Compound	Space group	Method	Shear modulus [GPa]	Young's modulus E [GPa]	Poisson's ratio ν	Mass density [g/cm³]	Hydrostatic bulk modulus [GPa]	Elastic anisotropy index Aᵁ
AgLaCaTe<sub>3</sub>	P2<sub>1</sub>/m, no. 11	r2SCAN+rVV10	22.1	56.3	0.27	5.95	39.4	0.75